1. CaMnF6 (space group C2/m): r2SCAN+U energy above hull 6 meV/atom, density 2.86 g/cm³ [expt.: CaMnF6 (LiSbF6 type, R-3): density = 3.07 g/cm³ (powder, X-ray density)]
2. Aurivillius-phase CaBi₂Ta₂O₉ (space group Cmc2₁, #36): r²SCAN energy above hull 0.0 meV/atom, cohesive energy 6.04 eV/atom, density 8.55 g/cm³, formation energy with spin-orbit coupling -2.537 eV/atom